Computed values

Formula  Space group  Method  Result
C2 Sb1 Y4  Cmcm  r²SCAN  avg. Bader charge (Y) 1.65 e; avg. Bader charge (C) -2.30 e; avg. Bader charge (Sb) -1.90 e
NbWSi  Pnma  r²SCAN  avg. Bader charge (Nb) 1.00 e; avg. Bader charge (W) -0.07 e; avg. Bader charge (Si) -0.93 e
In1 Mg1  I41/amd  r²SCAN  avg. Bader charge (Mg) 1.38 e; avg. Bader charge (In) -1.38 e
C3 Cr2 Ga3 Ti4  C2/c  r²SCAN  avg. Bader charge (Ti) 1.52 e; avg. Bader charge (Cr) 0.92 e; avg. Bader charge (Ga) -0.78 e; avg. Bader charge (C) -1.86 e
C15H24CrN3  R3  r2SCAN+rVV10  avg. Bader charge (N) -1.09 e; avg. Bader charge (H) 0.06 e; avg. Bader charge (Cr) 1.66 e; avg. Bader charge (C) 0.01 e
MgRu4Sn6  I-42m  r²SCAN  avg. Bader charge (Mg) 1.55 e; avg. Bader charge (Ru) -0.86 e; avg. Bader charge (Sn) 0.32 e
Ti8C3Sb2N3  P-3m1  r²SCAN  avg. Bader charge (Ti) 1.64 e; avg. Bader charge (C) -1.91 e; avg. Bader charge (Sb) -0.90 e; avg. Bader charge (N) -1.87 e
Bi1 Cu1 Pd14  Amm2  r²SCAN  avg. Bader charge (Pd) -0.07 e; avg. Bader charge (Cu) 0.25 e; avg. Bader charge (Bi) 0.71 e
Al1 Sc1 Ti1  P63/mmc  r²SCAN  avg. Bader charge (Sc) 1.25 e; avg. Bader charge (Ti) 0.44 e; avg. Bader charge (Al) -1.70 e
Er3AlC  Pm-3m  r²SCAN  avg. Bader charge (Er) 1.47 e; avg. Bader charge (Al) -2.14 e; avg. Bader charge (C) -2.27 e
N4 Y1 Zr3  Pm-3m  r²SCAN  avg. Bader charge (Y) 1.85 e; avg. Bader charge (Zr) 2.01 e; avg. Bader charge (N) -1.97 e
Fe10 Ge10 Tm9  Immm  r²SCAN  avg. Bader charge (Tm) 1.50 e; avg. Bader charge (Fe) -0.07 e; avg. Bader charge (Ge) -1.27 e